{"compound": "Co₄Rh₃", "space_group": "I4/mmm, tetragonal", "method": "r2SCAN", "interband ε2 (3 eV)": 16, "interband ε2 (5 eV)": 5.1}
{"compound": "CaMg10Ag2", "space_group": "Fmmm", "method": "r2SCAN", "interband ε2 (0.5 eV)": 138, "interband ε2 (0.75 eV)": 65, "interband ε2 (1 eV)": 34, "interband ε2 (1.25 eV)": 26, "interband ε2 (1.5 eV)": 20, "interband ε2 (2 eV)": 14}
{"compound": "Rh3BiH", "space_group": "Pm-3m", "method": "r2SCAN", "interband ε2 (0.5 eV)": 6.2, "interband ε2 (0.75 eV)": 19, "interband ε2 (1 eV)": 18, "interband ε2 (1.25 eV)": 23, "interband ε2 (1.5 eV)": 24, "interband ε2 (2 eV)": 71}
{"compound": "BaGe₃Ir", "space_group": "I4mm, tetragonal", "method": "r2SCAN", "interband ε2 (0.5 eV)": 41, "interband ε2 (0.75 eV)": 46, "interband ε2 (1 eV)": 37, "interband ε2 (1.25 eV)": 40, "interband ε2 (1.5 eV)": 29, "interband ε2 (2 eV)": 12}
{"compound": "AlBiS₂", "space_group": "P3m1, trigonal", "method": "r²SCAN+rVV10", "interband ε2 (0.5 eV)": 0.00, "interband ε2 (0.75 eV)": 0.00, "interband ε2 (1 eV)": 0.00, "interband ε2 (1.25 eV)": 0.00, "interband ε2 (1.5 eV)": 0.04, "interband ε2 (2 eV)": 4.7}
{"compound": "AlCsSe₃Yb", "space_group": "Cmcm, orthorhombic", "method": "r²SCAN+rVV10", "interband ε2 (0.5 eV)": 1.6, "interband ε2 (0.75 eV)": 2.0, "interband ε2 (1 eV)": 1.3, "interband ε2 (1.25 eV)": 2.3, "interband ε2 (1.5 eV)": 1.6, "interband ε2 (2 eV)": 1.2}
{"compound": "AgB₂Mg₂Rh₅", "space_group": "P4/mbm, tetragonal", "method": "r2SCAN", "interband ε2 (3 eV)": 11, "interband ε2 (5 eV)": 6.9}
{"compound": "As₄La₂Rh₃Zn", "space_group": "P4̄m2, tetragonal", "method": "r2SCAN", "interband ε2 (0.5 eV)": 41, "interband ε2 (0.75 eV)": 27, "interband ε2 (1 eV)": 24, "interband ε2 (1.25 eV)": 20, "interband ε2 (1.5 eV)": 16, "interband ε2 (2 eV)": 12}
{"compound": "Hf₄Pd", "space_group": "I4/mmm, tetragonal", "method": "r2SCAN", "interband ε2 (3 eV)": 12, "interband ε2 (5 eV)": 10}
{"compound": "Ag₃Au₄Mg₂", "space_group": "C2/m, monoclinic", "method": "r2SCAN", "interband ε2 (3 eV)": 4.7, "interband ε2 (5 eV)": 4.1}
{"compound": "Ag₄Bi₃InSr₂", "space_group": "P4̄m2, tetragonal", "method": "r²SCAN+rVV10", "interband ε2 (3 eV)": 15, "interband ε2 (5 eV)": 5.2}
{"compound": "CaYAg2Ga4", "space_group": "Amm2", "method": "r2SCAN", "interband ε2 (0.5 eV)": 54, "interband ε2 (0.75 eV)": 54, "interband ε2 (1 eV)": 33, "interband ε2 (1.25 eV)": 31, "interband ε2 (1.5 eV)": 29, "interband ε2 (2 eV)": 20}
{"compound": "CuMg₃Y₂", "space_group": "R3̄m, rhombohedral", "method": "r2SCAN", "interband ε2 (3 eV)": 10, "interband ε2 (5 eV)": 4.8}
{"compound": "MnSi₂Zr₆", "space_group": "P6̄2m, hexagonal", "method": "r2SCAN", "interband ε2 (3 eV)": 14, "interband ε2 (5 eV)": 9.6}
{"compound": "Ca₂GeZn₂", "space_group": "C2/m, monoclinic", "method": "r2SCAN", "interband ε2 (3 eV)": 12, "interband ε2 (5 eV)": 4.2}
{"compound": "AlNi₆Zn₂", "space_group": "P6̄2m, hexagonal", "method": "r2SCAN", "interband ε2 (3 eV)": 7.3, "interband ε2 (5 eV)": 9.5}